Task: estimate the PET-OMat-S (machine-learned potential) result for Ge₂Ir₂Ru₅Si₂ [P3m1].
Answer: elastic constant C44 31.86 GPa, Poisson's ratio (Hill average) 0.408, longitudinal speed of sound in a polycrystal 4.795 km/s, transverse speed of sound in a polycrystal 1.888 km/s and elastic Debye temperature 258.7 K

Q: What does PET-OMAD-S+D3(BJ) (machine-learned potential) give for C₄Cl₃CoGeO₄ [R3] (at the lattice parameters of C₄Cl₃CoO₄Si)?
A: The elastic constant C44 is 4.32 GPa and the Poisson's ratio (Hill average) is 0.315.

Q: What does SevenNet-l3i5 (machine-learned potential) give for Ni2CuAl [P4/mmm]?
A: The elastic constant C44 is 90.71 GPa, the Poisson's ratio (Hill average) is 0.354, the longitudinal speed of sound in a polycrystal is 5.791 km/s, the transverse speed of sound in a polycrystal is 2.749 km/s and the elastic Debye temperature is 408.2 K.

Q: What does PET-OMat-S (machine-learned potential) give for AlGaNi₁₂Ta₂ [I4/mmm]?
A: The elastic constant C44 is 131.6 GPa, the Poisson's ratio (Hill average) is 0.288, the longitudinal speed of sound in a polycrystal is 5.748 km/s, the transverse speed of sound in a polycrystal is 3.137 km/s and the elastic Debye temperature is 457.6 K.

Task: estimate the PET-OMat-S (machine-learned potential) result for Ti₅V₂ [I4/mmm].
Answer: elastic constant C44 12.49 GPa, Poisson's ratio (Hill average) 0.429, longitudinal speed of sound in a polycrystal 5.092 km/s, transverse speed of sound in a polycrystal 1.790 km/s and elastic Debye temperature 239.1 K

Task: estimate the PET-OMAD-S (machine-learned potential) result for Al₅Rh₄Ti [P4/mmm].
Answer: elastic constant C44 109.9 GPa, Poisson's ratio (Hill average) 0.266, longitudinal speed of sound in a polycrystal 6.294 km/s, transverse speed of sound in a polycrystal 3.553 km/s and elastic Debye temperature 491.8 K

Q: What does PET-OMat-S (machine-learned potential) give for Ti4AuC2As [P-6m2]?
A: The elastic constant C44 is 71.57 GPa, the Poisson's ratio (Hill average) is 0.310, the longitudinal speed of sound in a polycrystal is 5.799 km/s, the transverse speed of sound in a polycrystal is 3.042 km/s and the elastic Debye temperature is 423.4 K.

Q: What does SevenNet-0 (machine-learned potential) give for Au₃Pt₂Y₃ [P-62m]?
A: The elastic constant C44 is 28.56 GPa, the Poisson's ratio (Hill average) is 0.392, the longitudinal speed of sound in a polycrystal is 3.195 km/s, the transverse speed of sound in a polycrystal is 1.345 km/s and the elastic Debye temperature is 161.4 K.

Task: estimate the PET-OMAD-S (machine-learned potential) result for Al₄AsSb₃ [P-4m2].
Answer: elastic constant C44 38.40 GPa, Poisson's ratio (Hill average) 0.272, Vickers hardness (empirical estimate) 4.438 GPa, longitudinal speed of sound in a polycrystal 4.759 km/s, transverse speed of sound in a polycrystal 2.664 km/s and elastic Debye temperature 292.6 K

Q: What does SevenNet-0 (machine-learned potential) give for AgAl₃Co₂ [P3m1]?
A: The elastic constant C44 is 28.29 GPa, the Poisson's ratio (Hill average) is 0.370, the longitudinal speed of sound in a polycrystal is 5.475 km/s, the transverse speed of sound in a polycrystal is 2.489 km/s and the elastic Debye temperature is 340.7 K.

Task: estimate the SevenNet-0 (machine-learned potential) result for Li₅NaS₆ [R32].
Answer: elastic constant C44 4.89 GPa and Poisson's ratio (Hill average) 0.315

Q: What does DFT (PBEsol) give for Al₂As₃In₄Sb₃ [P3m1]?
A: The elastic constant C44 is 21.69 GPa, the Poisson's ratio (Hill average) is 0.297, the Vickers hardness (empirical estimate) is 3.617 GPa, the longitudinal speed of sound in a polycrystal is 4.001 km/s, the transverse speed of sound in a polycrystal is 2.149 km/s and the elastic Debye temperature is 231.4 K.

Task: estimate the MACE-MPA-0 (machine-learned potential) result for Al₅Co₄Rh [P4/mmm].
Answer: elastic constant C44 131.1 GPa, Poisson's ratio (Hill average) 0.256, longitudinal speed of sound in a polycrystal 7.209 km/s, transverse speed of sound in a polycrystal 4.129 km/s and elastic Debye temperature 596.7 K

Task: estimate the SevenNet-0 (machine-learned potential) result for In₂N₃Sc [P-3m1].
Answer: elastic constant C44 62.77 GPa, Poisson's ratio (Hill average) 0.305, longitudinal speed of sound in a polycrystal 6.066 km/s, transverse speed of sound in a polycrystal 3.212 km/s and elastic Debye temperature 459.7 K

Task: estimate the PET-OMat-S (machine-learned potential) result for Al₃MoRh₂ [P4/mmm].
Answer: elastic constant C44 109.6 GPa, Poisson's ratio (Hill average) 0.316, longitudinal speed of sound in a polycrystal 6.105 km/s, transverse speed of sound in a polycrystal 3.163 km/s and elastic Debye temperature 436.2 K

Task: estimate the MEAM (force field) result for Mn5Co [P-62m].
Answer: elastic constant C44 31.79 GPa, Poisson's ratio (Hill average) 0.378, longitudinal speed of sound in a polycrystal 5.121 km/s, transverse speed of sound in a polycrystal 2.268 km/s and elastic Debye temperature 332.2 K

Q: What does PET-OMat-S (machine-learned potential) give for La₂STe [R-3m]?
A: The elastic constant C44 is 50.12 GPa, the Poisson's ratio (Hill average) is 0.304, the longitudinal speed of sound in a polycrystal is 4.033 km/s, the transverse speed of sound in a polycrystal is 2.141 km/s and the elastic Debye temperature is 230.5 K.

Task: estimate the DFT (r2SCAN) result for K5PtCuO2 [P4/mmm].
Answer: elastic constant C44 8.49 GPa, Poisson's ratio (Hill average) 0.270, longitudinal speed of sound in a polycrystal 3.637 km/s, transverse speed of sound in a polycrystal 2.042 km/s and elastic Debye temperature 220.9 K

Q: What does PET-OMat-S (machine-learned potential) give for NaIrS2 [R3m]?
A: The elastic constant C44 is 11.20 GPa, the Poisson's ratio (Hill average) is 0.316, the longitudinal speed of sound in a polycrystal is 4.239 km/s, the transverse speed of sound in a polycrystal is 2.199 km/s and the elastic Debye temperature is 277.4 K.

Task: estimate the MACE-MPA-0 (machine-learned potential) result for BNiTi [P-3m1].
Answer: elastic constant C44 75.15 GPa, Poisson's ratio (Hill average) 0.303, longitudinal speed of sound in a polycrystal 7.067 km/s, transverse speed of sound in a polycrystal 3.755 km/s and elastic Debye temperature 559.5 K

Q: What does r2SCAN+D3(BJ) give for nickel(IV) oxide [P6₃mc]?
A: The elastic constant C44 is 11.17 GPa and the Poisson's ratio (Hill average) is 0.239.

Task: estimate the WC result for AuHfIn [F-43m].
Answer: elastic constant C44 68.51 GPa, Poisson's ratio (Hill average) 0.305, longitudinal speed of sound in a polycrystal 4.050 km/s, transverse speed of sound in a polycrystal 2.146 km/s and elastic Debye temperature 255.6 K

Q: What does hybrid DFT (HSE06) give for Au₃Zn [Pm-3m]?
A: The elastic constant C44 is 36.13 GPa, the Poisson's ratio (Hill average) is 0.417, the longitudinal speed of sound in a polycrystal is 3.237 km/s, the transverse speed of sound in a polycrystal is 1.222 km/s and the elastic Debye temperature is 161.2 K.

Q: What does DFT (r2SCAN) give for AlBiCdSe [R3m]?
A: The elastic constant C44 is 17.80 GPa, the Poisson's ratio (Hill average) is 0.305, the longitudinal speed of sound in a polycrystal is 3.579 km/s, the transverse speed of sound in a polycrystal is 1.894 km/s and the elastic Debye temperature is 201.9 K.

Q: What does MACE-MPA-0 (machine-learned potential) give for As₂CsMg₄P [P4/mmm]?
A: The elastic constant C44 is 7.38 GPa, the Poisson's ratio (Hill average) is 0.227, the longitudinal speed of sound in a polycrystal is 3.534 km/s, the transverse speed of sound in a polycrystal is 2.099 km/s and the elastic Debye temperature is 231.0 K.

Task: estimate the DFT (LDA) result for Ag₃Cl₆Sc [R-3].
Answer: elastic constant C44 11.75 GPa, highest zone-centre vibration of the computed cell 300.5 cm⁻¹, Poisson's ratio (Hill average) 0.394, longitudinal speed of sound in a polycrystal 3.813 km/s, transverse speed of sound in a polycrystal 1.593 km/s and elastic Debye temperature 192.5 K

Q: What does MACE-MPA-0 (machine-learned potential) give for Ta2W3Ni [R-3m]?
A: The elastic constant C44 is 84.58 GPa, the Poisson's ratio (Hill average) is 0.343, the longitudinal speed of sound in a polycrystal is 4.978 km/s, the transverse speed of sound in a polycrystal is 2.432 km/s and the elastic Debye temperature is 320.6 K.

Q: What does SevenNet-0 (machine-learned potential) give for Co₃Ti₂Zn [P-3m1]?
A: The elastic constant C44 is 39.03 GPa, the Poisson's ratio (Hill average) is 0.391, the longitudinal speed of sound in a polycrystal is 5.745 km/s, the transverse speed of sound in a polycrystal is 2.428 km/s and the elastic Debye temperature is 351.3 K.

Q: What does PET-OMat-S (machine-learned potential) give for CuTi₂W [P4/mmm]?
A: The elastic constant C44 is 44.45 GPa, the Poisson's ratio (Hill average) is 0.358, the longitudinal speed of sound in a polycrystal is 4.684 km/s, the transverse speed of sound in a polycrystal is 2.202 km/s and the elastic Debye temperature is 296.4 K.